crystal & space group & theory & volume of the conventional unit cell [Å³] & number of atoms in the cell & volume per atom [Å³] \\
\hline
ordered Hf0.75Zr0.25N & No. 65 & PET-MAD-S 1.6 (machine-learned potential) & 188.2 & 16 & 11.76 \\